Computed values

formula; symmetry; method; remark; E_mix (ref. PtSn₂ and IrSn₂, both Fm3̄m) [meV per atom]
Ir3PtSn8; Pm-3m; WC; doubtful: it includes the strain energy of another functional's geometry; -18.67